DFT results

With DFT-r2SCAN, we obtain for the Hᵢ defect in non-crystalline Hf₃₃.₃₃O₆₆.₆₇ (at.%) (site-averaged, electron reservoir at the VBM and atomic reservoir of H₂ molecules) (remark: the same calculation in HSE06 failed its lab check; a learned potential made the glass) a formation energy in charge state +1 of -2.40 eV, a formation energy in charge state 0 of 1.67 eV and a formation energy in charge state -1 of 3.35 eV.